DFT results

1. triclinic C4H4I2 [P-1, no. 2]: r2SCAN+D4 (remark: doubtful: it includes the strain energy of another functional's geometry) E_form 0.1 eV per atom
2. Cu2As2SeS [P21/c], 2 + 2 superlattice: DFT (r2SCAN) volume per atom 20 Å³/atom